Task: estimate the r2SCAN with spin–orbit coupling result for C20H14MnO10 (P-1).
Answer: magnetic polarization J (spin only) 0.14 T

Task: estimate the r2SCAN with HSE06 band edges result for Ge on B's site in Lu3B5O12 (Pmna) (site 4h at 0 0.46 0.15) (remark: further charges may be stable).
Answer: E(1+/1−) - E_VBM 5.07 eV and E_CBM - E(1+/1−) 2.10 eV

Task: estimate the r²SCAN result for BaIrGe2 (Cmcm).
Answer: ΔEf -0.61 eV per atom

Q: What does r²SCAN give for tetragonal SrCa8Mg4 (I4/mmm)?
A: The mean Bader charge on strontium atoms is 1.15 e, the mean Bader charge on calcium atoms is 0.92 e and the mean Bader charge on magnesium atoms is -2.12 e.